DFT results

formula; space group; case; method; adsorption energy of OH calculated with this run's functional [eV]
YCrTeO6; P-31c; (0001) surface; r²SCAN; -0.83